Q: What does r²SCAN give for AuSi2As4 (I-42m)?
A: The ε′(633 nm) is 9.3 and the imaginary part of the dielectric function at 633 nm is 13.

Q: What does r²SCAN give for NiInSn3 (C2/m)?
A: The ε′(633 nm) is -20 and the imaginary part of the dielectric function at 633 nm is 36.

Task: estimate the r²SCAN result for Y3Mg3RhPd2 (P-62m).
Answer: ε′(633 nm) -7.9 and imaginary part of the dielectric function at 633 nm 12

Q: What does r²SCAN give for Sr2Au3 (R-3m)?
A: The ε′(633 nm) is -7.7 and the imaginary part of the dielectric function at 633 nm is 6.8.

Q: What does r²SCAN give for epsilon′-Mg54Ag17?
A: The ε′(633 nm) is -26 and the imaginary part of the dielectric function at 633 nm is 18.

Task: estimate the r²SCAN result for Sc3Mg2Pd (Cmmm).
Answer: ε′(633 nm) -5.1 and imaginary part of the dielectric function at 633 nm 15

Task: estimate the r²SCAN result for ScTi4S8 (R-3m).
Answer: ε′(633 nm) 7.2 and imaginary part of the dielectric function at 633 nm 12

Q: What does r²SCAN give for ThNi2H2 (P6/mmm)?
A: The ε′(633 nm) is -8.6 and the imaginary part of the dielectric function at 633 nm is 17.

Q: What does r²SCAN give for Ca2MgGa3 (Cm)?
A: The ε′(633 nm) is 2.7 and the imaginary part of the dielectric function at 633 nm is 31.

Q: What does r²SCAN give for Ca5Ag2Sn5 (C2/m)?
A: The ε′(633 nm) is 7.7 and the imaginary part of the dielectric function at 633 nm is 15.

Task: estimate the r²SCAN result for YHfSn (P4/nmm).
Answer: ε′(633 nm) 4.5 and imaginary part of the dielectric function at 633 nm 19

Task: estimate the r²SCAN result for Ca2Rh2Sb (C2/c).
Answer: ε′(633 nm) -0.85 and imaginary part of the dielectric function at 633 nm 15